DFT results

compound, symmetry, method, adsorption energy of atomic nitrogen at the GGA-RPBE level [eV]
LaOs2Si (010) surface, "Cmcm, orthorhombic", RPBE, -1.29